Calculated properties

Formula	Symmetry	Method	Density of states within about 0.2 eV of the Fermi level [states/eV per atom]	Mean Fermi velocity [10⁵ m/s]
TaWNiAl	F-43m	rMS-RPBEl	0.671	2.069